## Ag8GeS6 [Pna21]
PBE0 results
cell volume V: 1235 Å³
number of formula units Z: 4

## HGaO2 [Pnnm, no. 58]
MACE-MPA-0 (machine-learned potential) results
unit cell volume (Z = 2): 63.85 Å³
volume per atom: 7.981 Å³

## WC-type NbN [P-6m2]
GGA-PBEsol results
remark: doubtful: it relaxed to a cell whose proportions differ from the given one's by over 8%
unit cell volume: 21.28 Å³
number of formula units Z: 1
volume per atom: 10.64 Å³

## Ba2SrSb2 [P21/c, no. 14]
r²SCAN+rVV10 results
cell volume V: 872.0 Å³
number of atoms in the cell: 20

## ordered Ge0.25Sn0.75O2 [Pmmm, no. 47]
GGA-PBEsol results
unit cell volume (12 atoms): 138.6 Å³

## Mg2HgZnSe4 [P4mm, no. 99]
vdW-DF-cx results
remark: doubtful: it relaxed to a cell whose proportions differ from the given one's by over 8%
volume of the conventional unit cell: 167.8 Å³
number of formula units Z: 1

## MgNi2O3 [Cmmm, no. 65]
GGA-PBEsol results
unit cell volume: 116.6 Å³
number of formula units Z: 2
volume per atom: 9.715 Å³

## Sr5CaZn6 [Cmmm, no. 65]
PET-MAD-S 1.6 (machine-learned potential) results
volume of the conventional unit cell: 681.3 Å³
number of formula units Z: 2